Computed values

- intermetallic Ag3ZnAl3 in R3m, no. 160: DFT-r2SCAN plasma frequency ωp 6.58 eV, √⟨v_F²⟩ 11.6 ×10⁵ m/s, product of resistivity and mean free path 13.8 ×10⁻¹⁶ Ω m², lowest Drude plasma frequency 6.40 eV, largest principal plasma frequency 6.66 eV, ρλ product along the best axis 13.7 ×10⁻¹⁶ Ω m²